Calculated properties

Q: What does r2SCAN+U give for FeZnBi2O6 (space group P4mm)?
A: The cell volume is 129.3 Å³, the number of atoms in the cell is 10 and the volume per atom is 12.93 Å³.